DFT results

Mg2IrH5 in I4mm by DFT-r2SCAN → cell volume V (Z = 2) 145.1 Å³
Ge2C in I-4m2 by rSCAN → volume of the conventional unit cell (12 atoms) 180.9 Å³
KNa3InGa3BiSb15 in Pm by r2SCAN+rVV10 → unit cell volume 753.8 Å³, number of formula units Z 1
strontium superoxide in I4/mcm by DFT-r2SCAN → unit-cell volume 275.0 Å³, number of atoms in the cell 20
Ti2MoCu in Fm-3m by DFT-r2SCAN → volume of the unit cell 237.9 Å³, number of formula units Z 4
In3AsSe3 in R3m by r2SCANh → volume of the conventional unit cell (hexagonal axes) 608.2 Å³, number of atoms in the cell 21
Ge3Si in P-3m1 by DFT (LDA) → unit cell volume (8 atoms) 172.6 Å³
MgLaSn in I4/mmm by DFT-PBEsol → unit cell volume (Z = 4) 335.1 Å³